Calculations on MoVInO7 (space group No. 146) with PET-MAD, quasi-harmonic to first order (on a structure that the potential relaxed and DFT didn't) yield an average linear thermal expansion coefficient at 300 K (machine-learning potential) of 8.0 10⁻⁶/K, a mean linear thermal expansion coefficient from 300 to 1000 K predicted by a machine-learning potential of 9.8 10⁻⁶/K, a MLIP-predicted mode-averaged Gruneisen parameter at T = 300 K of 0.22, a linear thermal expansion coefficient along the a axis at 300 K from a machine-learning potential of 16.8 10⁻⁶/K, a MLIP-predicted axial thermal expansion coefficient α_b at 300 K of 16.8 10⁻⁶/K and a thermal expansion coefficient along the c axis at 300 K from a machine-learned potential of -9.6 10⁻⁶/K. With r2SCAN+rVV10, we obtain for BiLaTe3 (space group No. 12) a lowest optic-mode frequency ω_opt,min of 32 cm-1 and a wavenumber of the highest vibrational mode at the Brillouin zone center with TO–LO splitting of 157 cm-1. With r²SCAN, we obtain for barium sulphide (space group No. 194) a net magnetic moment μ of 0.00 μ_B/atom. Calculations on AlCu (space group No. 187) with r²SCAN yield an electronic DOS in a window of about ±0.2 eV centered on the Fermi energy of 0.209 states/eV per atom and a Fermi-surface average of v_F of 8.525 10⁵ m/s.